PBEsol run on P2PdW (P63/mmc, hexagonal) finished: unit cell volume (Z = 2) = 118.4 Å³, volume per atom = 14.80 Å³